Compound; Symmetry; Method; Result
trigonal KY(CO3)2; P312, no. 149; r²SCAN, for one domain at 0 K; absolute c-axis piezoelectric strain coefficient d33 0.0 pC/N
Ba4OI3Cl3; P63mc; r²SCAN+rVV10, for one domain at 0 K; absolute c-axis piezoelectric strain coefficient d33 33.3 pC/N
orthorhombic barium tantalum oxide Ba2Ta2O7; Cmcm, no. 63; a symmetry test for piezoelectricity; "absolute c-axis piezoelectric strain coefficient d33 0.0 pC/N; highest piezoelectric coupling k² for thickness-longitudinal vibration 0.0 %; largest d33 over all crystal orientations 0.0 pC/N; piezoelectric coefficient e33 along the direction of its maximum 0.00 C/m²; largest thin-film transverse piezoelectric coefficient e31,f 0.00 C/m²; g33,max 0 mV m/N"
hexagonal BiPO4; P3121; r²SCAN, for one domain at 0 K; absolute c-axis piezoelectric strain coefficient d33 0.0 pC/N
Ca4SbAsO; I4mm; r²SCAN, for one domain at 0 K; absolute c-axis piezoelectric strain coefficient d33 11.3 pC/N
La3AlS6; Pnn2; r²SCAN, for one domain at 0 K; absolute c-axis piezoelectric strain coefficient d33 35.5 pC/N
tetragonal Na2TiSi4O11; I4, no. 79; r²SCAN, for one domain at 0 K; absolute c-axis piezoelectric strain coefficient d33 4.6 pC/N
KHClF; Ima2; r²SCAN, for one domain at 0 K; absolute c-axis piezoelectric strain coefficient d33 20.7 pC/N
tetragonal LuIn8P9S36; I-4, no. 82; r²SCAN+rVV10, for one domain at 0 K; absolute c-axis piezoelectric strain coefficient d33 0.0 pC/N
cubic lithium strontium aluminum hydride LiSrAlH6; F-43m, no. 216; r²SCAN, for one domain at 0 K; absolute c-axis piezoelectric strain coefficient d33 0.0 pC/N
monoclinic strontium cadmium zinc oxide Sr3CdZn5O9; Cc, no. 9; r²SCAN, for one domain at 0 K; absolute c-axis piezoelectric strain coefficient d33 23.5 pC/N
KCaCoH6; F-43m; r²SCAN, for one domain at 0 K; absolute c-axis piezoelectric strain coefficient d33 0.0 pC/N
Rb4Nb3SbO12; R-3m; a symmetry test for piezoelectricity; "absolute c-axis piezoelectric strain coefficient d33 0.0 pC/N; highest piezoelectric coupling k² for thickness-longitudinal vibration 0.0 %; largest d33 over all crystal orientations 0.0 pC/N; piezoelectric coefficient e33 along the direction of its maximum 0.00 C/m²; largest thin-film transverse piezoelectric coefficient e31,f 0.00 C/m²; g33,max 0 mV m/N"
BaNdO(BO3); Amm2; r²SCAN, for one domain at 0 K; absolute c-axis piezoelectric strain coefficient d33 11.8 pC/N
rhombohedral sodium lithium niobium oxide Na5Li3Nb8O24; R-3, no. 148; a symmetry test for piezoelectricity; "absolute c-axis piezoelectric strain coefficient d33 0.0 pC/N; highest piezoelectric coupling k² for thickness-longitudinal vibration 0.0 %; largest d33 over all crystal orientations 0.0 pC/N; piezoelectric coefficient e33 along the direction of its maximum 0.00 C/m²; largest thin-film transverse piezoelectric coefficient e31,f 0.00 C/m²; g33,max 0 mV m/N"
hexagonal samarium copper tin sulfide Sm3CuSnS7; P63, no. 173; r²SCAN, for one domain at 0 K; absolute c-axis piezoelectric strain coefficient d33 41.1 pC/N
orthorhombic potassium holmium titanium oxide KHoTi2O6; Cmmm, no. 65; a symmetry test for piezoelectricity; "absolute c-axis piezoelectric strain coefficient d33 0.0 pC/N; highest piezoelectric coupling k² for thickness-longitudinal vibration 0.0 %; largest d33 over all crystal orientations 0.0 pC/N; piezoelectric coefficient e33 along the direction of its maximum 0.00 C/m²; largest thin-film transverse piezoelectric coefficient e31,f 0.00 C/m²; g33,max 0 mV m/N"
NaSrBrCl2; P63mc; r²SCAN, for one domain at 0 K; absolute c-axis piezoelectric strain coefficient d33 68.4 pC/N
rhombohedral potassium bismuth oxide KBi3O6; R3, no. 146; r²SCAN, for one domain at 0 K; absolute c-axis piezoelectric strain coefficient d33 42.8 pC/N
orthorhombic Na7(HPO4)2(PO4); Pmn21, no. 31; PBEsol, for one domain at 0 K; absolute c-axis piezoelectric strain coefficient d33 19.2 pC/N